Calculated properties

r²SCAN gives Li2KPS4 (No. 121) a conventional cell volume (16 atoms) of 342.9 Å³ and a volume per atom of 21.43 Å³. r2SCAN+U gives Gd4Mo4O11 (Pbam) a cell volume V (76 atoms) of 1031 Å³. r²SCAN gives MoV3N2 (No. 156) a conventional cell volume of 65.49 Å³ and a number of formula units Z of 1. GGA-PBEsol predicts that Al3Fe2Si (No. 227) has a unit cell volume of 1211 Å³ and a number of formula units Z of 16. r²SCAN predicts that AlGa12Zn7 (No. 148) has a cell volume (hexagonal axes, 60 atoms) of 1053 Å³. GFN1-xTB (tight binding) gives Ga3P2As (I-4m2) a volume of the unit cell (Z = 2) of 275.5 Å³. GGA-PBEsol predicts that NbTaK2O6 (No. 44) has a unit cell volume of 254.6 Å³ and a number of formula units Z of 2. r²SCAN predicts that Ru2ZrSn (Fm-3m) has a cell volume V (16 atoms) of 266.4 Å³. PBE+D3(BJ) predicts that Bi2SbTe3 (No. 156) has a cell volume of 393.8 Å³ and a number of atoms in the cell of 12. GGA-PBEsol gives NiLa (No. 63) a conventional cell volume (8 atoms) of 173.5 Å³. PET-OMat-S (machine-learned potential) predicts that Al5N4P (Imm2) has a unit cell volume (20 atoms) of 242.4 Å³ and a volume per atom of 12.12 Å³. r2SCAN+rVV10 predicts that CdPd5As (No. 123) has a cell volume V (Z = 1) of 111.4 Å³ and a volume per atom of 15.92 Å³. GGA-PBEsol predicts that TbN (No. 225) has a volume of the unit cell of 117.0 Å³, a number of atoms in the cell of 8 and a volume per atom of 14.62 Å³. r2SCAN+rVV10 gives C9H7Cl2NO (No. 2) a unit cell volume of 423.6 Å³ and a number of formula units Z of 2. r²SCAN predicts that Nb2TiO6 (No. 136) has a volume of the conventional unit cell (Z = 2) of 203.9 Å³. GGA-PBE predicts that WGeSi (No. 63) has a cell volume V (Z = 4) of 174.2 Å³.